First-principles data

When tin disulfide (No. 227) is calculated with DFT (r2SCAN), the unit-cell volume is 1135 Å³ and the number of formula units Z is 16.
We ran DFT (PBEsol) on Pd3Zn5 (P4/mmm) and found that its unit-cell volume (8 atoms) is 109.9 Å³.
When intermetallic TmIn2Sn (No. 123) is calculated with DFT (r2SCAN), the unit-cell volume (Z = 1) is 97.72 Å³.
We ran PET-OMAD-S+D3(BJ) (machine-learned potential) on Ga4NPAs2 (No. 5) and found that its unit-cell volume (16 atoms) is 289.1 Å³.
When SnGeSi10 (No. 156) is calculated with SevenNet-0 (machine-learned potential), the unit-cell volume (12 atoms) is 258.9 Å³.
When TaCoSi (F-43m) is calculated with PET-OMat-S (machine-learned potential), the unit-cell volume (12 atoms) is 178.3 Å³.
We ran DFT (r2SCAN) on Na2ZnSi2O6 (Fdd2) and found that its unit-cell volume is 1125 Å³, its number of atoms in the cell is 88 and its volume per atom is 12.78 Å³.
We ran DFT (r2SCAN) on chromium nitride (No. 194) and found that its unit-cell volume is 35.36 Å³ and its number of atoms in the cell is 4.
We ran MACE-MPA-0+D3(BJ) (machine-learned potential) on PbB2HfSe6 (No. 148) and found that its unit-cell volume (hexagonal axes) is 732.6 Å³, its number of formula units Z is 3 and its volume per atom is 24.42 Å³.
We ran PW91 on AlB2As3 (No. 119) and found that its unit-cell volume (12 atoms) is 202.9 Å³ and its volume per atom is 16.91 Å³.
When MoH3F3 (R3m) is calculated with rev-vdW-DF2, the unit-cell volume (hexagonal axes, 21 atoms) is 175.6 Å³.
When CaGe2As2 (No. 12) is calculated with DFT (LDA), the unit-cell volume (10 atoms) is 213.2 Å³.